DFT results

compound	symmetry	case	observed	method	result
PPt6Sn2	P-62m	-	-	r2SCAN	crystal density 16.13 g/cm^3; formation energy with respect to competing phases 171 meV/atom; E_coh 5.19 eV per atom; Fermi-level density of states 0.22 per eV per atom
LiCrGeO4	Pmc21	-	LiCrGeO4 (spinel, Fd-3m): density = 4.72 g/cm³ (X-ray density)	r²SCAN+U	crystal density 4.92 g/cm^3
Cr2Mn2NiO8	C2/m	-	-	r2SCAN	crystal density 5.24 g/cm^3; formation energy with respect to competing phases 101 meV/atom; E_coh 5.11 eV per atom
CaSn	Cmcm	-	-	r2SCAN	crystal density 4.35 g/cm^3; formation energy with respect to competing phases -44 meV/atom; E_coh 3.42 eV per atom; Fermi-level density of states 0.41 per eV per atom
Al7Fe2Nb	Amm2	-	-	PBEsol	crystal density 4.66 g/cm^3; Fermi-level density of states 0.23 per eV per atom
NaTl2FeCl6	Fm-3m	-	-	r²SCAN+rVV10	crystal density 4.64 g/cm^3; E_coh 3.26 eV per atom
S3ScY	R3c	-	S3ScY (orthorhombic, Pna21): density = 3.63 g/cm³ (single crystal, X-ray density)	r²SCAN+rVV10	crystal density 3.34 g/cm^3; E_coh 5.84 eV per atom
Be2CuTe4Tl	Pc	-	-	r2SCAN	crystal density 6.21 g/cm^3; formation energy with respect to competing phases 42 meV/atom; E_coh 3.12 eV per atom
MnMo2O7	P312	-	-	r2SCAN	crystal density 3.22 g/cm^3; formation energy with respect to competing phases 56 meV/atom; E_coh 5.51 eV per atom
B2Fe3Mg3O10	P2/m	-	-	r2SCAN	crystal density 4.06 g/cm^3; formation energy with respect to competing phases 30 meV/atom; E_coh 5.70 eV per atom; Fermi-level density of states 0.14 per eV per atom
TaHgPbBi	P4/nmm	-	-	r2SCAN	crystal density 12.67 g/cm^3; E_coh 3.27 eV per atom; Fermi-level density of states 0.634 per eV per atom
BMgNaO3	P213	-	-	r2SCAN	crystal density 2.61 g/cm^3; formation energy with respect to competing phases 9 meV/atom; E_coh 5.53 eV per atom
iron(II) molybdate	I41md	-	FeMoO4 (β (MnMoO4 type, monoclinic), C2/m): density = 4.368 g/cm³ (X-ray density)	r²SCAN+U	crystal density 5.47 g/cm^3; formation energy with respect to competing phases 25 meV/atom
HgMnO3	R-3c	-	-	r2SCAN	crystal density 9.53 g/cm^3; formation energy with respect to competing phases 134 meV/atom; E_coh 3.67 eV per atom
Cl6Cs2S	Fm-3m	ISPIN = 1	-	r2SCAN	crystal density 3.09 g/cm^3; E_coh 2.57 eV per atom
antimony selenobromide	Pnma	-	density = 5.57 g/cm³ (298 K, X-ray)	vdW-DF-cx	crystal density 5.53 g/cm^3; formation energy with respect to competing phases -41 meV/atom
BaSSn2Te2	Pmn21	-	-	r2SCAN	crystal density 5.53 g/cm^3; E_coh 3.63 eV per atom
LiOPrSe	P4/nmm	-	-	PBE	crystal density 5.33 g/cm^3; formation energy with respect to competing phases -4 meV/atom
LaPt	Cmcm	-	-	r2SCAN	crystal density 10.96 g/cm^3; E_coh 6.08 eV per atom; Fermi-level density of states 0.74 per eV per atom
bismuth niobate	P2/c	-	BiNbO4 (phase not stated): density = 7.297 g/cm³ (from XRD lattice parameters)	PBE	crystal density 7.43 g/cm^3; formation energy with respect to competing phases 8 meV/atom; E_coh 5.77 eV per atom
P2BrCl7	Cm	-	-	r²SCAN+D4	crystal density 2.18 g/cm^3; formation energy with respect to competing phases 34 meV/atom
hexagonal yttrium disilicide	-	-	density = 4.265 g/cm³ (hexagonal, X-ray)	r2SCAN	crystal density 4.20 g/cm^3; formation energy with respect to competing phases 96 meV/atom; E_coh 5.03 eV per atom; Fermi-level density of states 0.61 per eV per atom
F6ScY	Fm-3m	-	-	r2SCAN	crystal density 2.79 g/cm^3; formation energy with respect to competing phases 53 meV/atom; E_coh 6.00 eV per atom
F6K2MnNa	I4/mmm	-	-	r²SCAN+U	crystal density 3.15 g/cm^3; formation energy with respect to competing phases -30 meV/atom
CFe3Li	Pm-3m	-	-	PBE	crystal density 5.78 g/cm^3; formation energy with respect to competing phases 100 meV/atom; E_coh 4.74 eV per atom; Fermi-level density of states 0.74 per eV per atom
H2I2P	C2	-	-	r²SCAN+D4	crystal density 3.69 g/cm^3; formation energy with respect to competing phases 43 meV/atom
BC3Ca2N3	Cm	-	-	r²SCAN+rVV10	crystal density 2.13 g/cm^3; formation energy with respect to competing phases 562 meV/atom; E_coh 5.73 eV per atom
lithium fluoroborate	I41/a	-	LiBF4 (orthorhombic): density = 1.967 g/cm³	r²SCAN+rVV10	crystal density 2.56 g/cm^3; E_coh 5.08 eV per atom
InLaNi	P-62m	-	-	r2SCAN	crystal density 7.74 g/cm^3; E_coh 4.16 eV per atom; Fermi-level density of states 0.94 per eV per atom
SbOF	Cc	-	-	PBE	crystal density 4.63 g/cm^3; formation energy with respect to competing phases 39 meV/atom; E_coh 4.07 eV per atom
H3Li2Pd	Cmcm	-	-	r2SCAN	crystal density 4.25 g/cm^3; formation energy with respect to competing phases 19 meV/atom; E_coh 2.77 eV per atom; Fermi-level density of states 0.12 per eV per atom
aluminum	-	-	density = 2.7 g/cm³ (cast), a = 4.05 Å (298 K, 99.996% purity)	PBEsol	crystal density 2.772 g/cm^3; mean NN distance 2.838 Å; lattice constant a 4.014 Å; average nearest-neighbor distance at the 12-coordinate Al site 2.838 Å